## MnSiN₂ (Pna2₁)
PET-OMat-S (machine-learned potential) results
cell volume: 178.2 Å³
number of formula units Z: 4
volume per atom: 11.13 Å³

## ZrVZn (P4/nmm)
DFT-r2SCAN results
volume of the unit cell: 100.6 Å³
number of formula units Z: 2

## PdNi₂Co₃FeMn (C2/c)
DFT-PBEsol results
unit cell volume (32 atoms): 362.1 Å³

## Mn₄Si₃ (P2/m)
DFT-r2SCAN results
volume of the unit cell (77 atoms): 954.0 Å³
volume per atom: 12.39 Å³

## Ga₆NP₄As (P3m1)
GFN1-xTB (tight binding) results
unit-cell volume: 254.2 Å³
number of atoms in the cell: 12

## GaPdSr (P-6m2)
DFT-PBEsol results
volume of the conventional unit cell: 71.06 Å³
number of atoms in the cell: 3

## BiNi₂Te (Pbcm)
DFT-r2SCAN results
unit-cell volume: 299.4 Å³
number of atoms in the cell: 16

## CdSiAsCl (P3m1)
rev-vdW-DF2 results
unit cell volume (8 atoms): 204.9 Å³
volume per atom: 25.61 Å³

## NbYCa₂O₆ (P2₁/c)
DFT-r2SCAN results
volume of the conventional unit cell: 261.4 Å³
number of atoms in the cell: 20

## ordered Ba₀.₅Sr₀.₅Ni₂V₂O₈ (I-4c2)
r2SCAN+U results
volume of the conventional unit cell (104 atoms): 1254 Å³

## Mg₂SrSb₂ (P-3m1)
r2SCAN+rVV10 results
unit cell volume (Z = 1): 150.2 Å³

## C₁₄H₁₈N₂O (P-1)
r2SCAN+rVV10 results
unit cell volume: 584.5 Å³
number of atoms in the cell: 70
volume per atom: 8.350 Å³